Simulation summary

DFT-PBEsol run on Hf3TiN4 (P4/mmm) finished: density of states within about 0.2 eV of the Fermi level = 0.344 states/eV per atom, shear modulus (Hill average) = 173.6 GPa, Young's modulus (Hill average) = 433.0 GPa, elastic constant C11 = 514.8 GPa, elastic constant C12 = 233.0 GPa, elastic constant C13 = 113.7 GPa
DFT-PBEsol run on tetragonal tantalum vanadium nitride TaVN (P4/nmm) finished: volume = 11.4 Å³ per atom